Simulation summary

* PtPd5 [P-6m2]: DFT (r2SCAN) (remark: doubtful) electron-phonon coupling strength λ 0.822